Computed values

crystal, space group, theory, red-green coordinate a* minus yellow-blue coordinate b*
Hf4ZrN4, I4/m, DFT (r2SCAN), -9.7